{"formula": "CuAg2O", "sg": "C2/m", "xc": "MACE-MPA-0 (machine-learned potential)", "volume of the conventional unit cell (16 atoms) [Å³]": 226.2}
{"formula": "KAsO3 (potassium metaarsenate)", "sg": "P212121", "xc": "r2SCAN meta-GGA", "volume of the conventional unit cell (20 atoms) [Å³]": 351.0}
{"formula": "Hf4CuP4", "sg": "P-6m2", "xc": "r2SCAN meta-GGA", "volume of the conventional unit cell [Å³]": 151.8, "number of atoms in the cell": 9}
{"formula": "VFeSb", "sg": "P63/mmc", "xc": "DFT (PBEsol)", "volume of the conventional unit cell (Z = 2) [Å³]": 84.67, "volume per atom [Å³]": 14.11}
{"formula": "PtPd2Ni6", "sg": "C2/m", "xc": "PET-OMat-S (machine-learned potential)", "volume of the conventional unit cell [Å³]": 224.3, "number of formula units Z": 2}
{"formula": "SnGeSi22", "sg": "P1", "xc": "DFT (PBEsol)", "volume of the conventional unit cell [Å³]": 497.1, "number of formula units Z": 1}
{"formula": "RbLiNa2SeS", "sg": "Imm2", "xc": "DFT (PBEsol)", "volume of the conventional unit cell [Å³]": 623.0, "number of formula units Z": 4}
{"formula": "HfZr2BC", "sg": "C2/c", "xc": "r2SCAN meta-GGA", "volume of the conventional unit cell (Z = 4) [Å³]": 323.5}
{"formula": "Sb17S27", "sg": "P1", "xc": "r2SCAN+rVV10", "volume of the conventional unit cell (Z = 1) [Å³]": 1115}
{"formula": "NbTa2Si6", "sg": "C222", "xc": "MACE-MPA-0 (machine-learned potential)", "volume of the conventional unit cell (Z = 2) [Å³]": 261.4}
{"formula": "HfZrSi2O8", "sg": "I-4m2", "xc": "PET-MAD-S 1.6 (machine-learned potential)", "volume of the conventional unit cell [Å³]": 260.8, "number of formula units Z": 2, "volume per atom [Å³]": 10.87}
{"formula": "NaLi2MoF6", "sg": "R-3", "xc": "DFT (PBEsol)", "volume of the conventional unit cell (hexagonal axes) [Å³]": 361.4, "number of atoms in the cell": 30, "volume per atom [Å³]": 12.05}
{"formula": "NaCr3O6", "sg": "Cc", "xc": "PBE+U", "volume of the conventional unit cell [Å³]": 520.0, "number of atoms in the cell": 40}
{"formula": "ScNb2O6", "sg": "P21/c", "xc": "r2SCAN meta-GGA", "volume of the conventional unit cell (Z = 2) [Å³]": 213.7, "volume per atom [Å³]": 11.87}
{"formula": "TaNb4MoC3", "sg": "Cm", "xc": "SevenNet-0 (machine-learned potential)", "volume of the conventional unit cell (18 atoms) [Å³]": 253.1}
{"formula": "BaPd3Si2", "sg": "Imma", "xc": "r2SCAN meta-GGA", "volume of the conventional unit cell (Z = 4) [Å³]": 441.8}
{"formula": "BaSiTeO6", "sg": "P312", "xc": "r2SCAN meta-GGA", "volume of the conventional unit cell (9 atoms) [Å³]": 125.6, "volume per atom [Å³]": 13.96}
{"formula": "PbSi4C3Ge2", "sg": "P3m1", "xc": "rVV10", "volume of the conventional unit cell [Å³]": 158.1, "number of atoms in the cell": 10}
{"formula": "Hf11Au6N6", "sg": "Cmcm", "xc": "r2SCAN meta-GGA", "volume of the conventional unit cell [Å³]": 1396, "number of atoms in the cell": 92}
{"formula": "BaCdO2", "sg": "Pnma", "xc": "r2SCAN meta-GGA", "volume of the conventional unit cell (Z = 4) [Å³]": 270.7}
{"formula": "Hf5ZrCN5", "sg": "Cm", "xc": "DFT (PBEsol)", "volume of the conventional unit cell (Z = 2) [Å³]": 278.9}
{"formula": "AuScS2", "sg": "R-3m", "xc": "r2SCANh", "volume of the conventional unit cell (hexagonal axes, Z = 3) [Å³]": 272.9}
{"formula": "GaAlSb2", "sg": "P-4m2", "xc": "DFT (PBE)", "volume of the conventional unit cell [Å³]": 121.6, "number of atoms in the cell": 4}
{"formula": "Zn3GaBN4", "sg": "Cc", "xc": "DFT (PBEsol)", "volume of the conventional unit cell [Å³]": 444.1, "number of formula units Z": 4}
{"formula": "RbLiTiF6", "sg": "P312", "xc": "DFT (PBEsol)", "volume of the conventional unit cell (9 atoms) [Å³]": 143.4}
{"formula": "CSi3", "sg": "P2/m", "xc": "GFN1-xTB (tight binding)", "remark": "doubtful: it relaxed to a cell whose proportions differ from the given one's by over 8%", "volume of the conventional unit cell (8 atoms) [Å³]": 119.9}
{"formula": "Sr2CuFeO6", "sg": "P4/mmm", "xc": "r2SCAN+U", "volume of the conventional unit cell (10 atoms) [Å³]": 113.5}
{"formula": "Ca8N2P2TeSe", "sg": "Amm2", "xc": "DFT-LDA", "volume of the conventional unit cell [Å³]": 625.0, "number of atoms in the cell": 28}
{"formula": "Au2SiF8", "sg": "P-1", "xc": "r2SCAN+rVV10", "volume of the conventional unit cell [Å³]": 143.1, "number of atoms in the cell": 11}
{"formula": "TaPtGe", "sg": "P21/m", "xc": "HISS+SOC", "volume of the conventional unit cell (6 atoms) [Å³]": 95.24}
{"formula": "Au3TaTe4", "sg": "I-42m", "xc": "r2SCAN+rVV10", "volume of the conventional unit cell (16 atoms) [Å³]": 484.2, "volume per atom [Å³]": 30.26}
{"formula": "W12TaMo", "sg": "P-1", "xc": "r2SCAN meta-GGA", "volume of the conventional unit cell (Z = 1) [Å³]": 224.1}